DFT results

r²SCAN run on TaPt (space group P4/mmm) finished: modulus of rigidity = 129 GPa, Young's modulus of elasticity = 333 GPa, lateral contraction ratio ν = 0.29, ρ = 19.4 g cm⁻³, bulk modulus B = 267 GPa, A_U = 1.3
AM05 run on CaMo2O4 (space group I41/amd) finished: max. atomic spin moment m_s = 1.542 Bohr magnetons